Computed values

[r²SCAN+U] Ni2VO3(PO4) in Cm, at 300 K: phonon thermal conductivity in the a direction inside one 100 nm grain = 2.8 W m-1 K-1, phonon thermal conductivity in the b direction inside one 100 nm grain = 2.6 W m-1 K-1, grain-interior phonon thermal conductivity parallel to c at 100 nm grain size = 2.9 W m-1 K-1
[r²SCAN] AgICl6 in Fm-3m (remark: doubtful: the gap is so narrow that the bands may be inverted): mh* (harmonic average over directions) = 0.266 m_0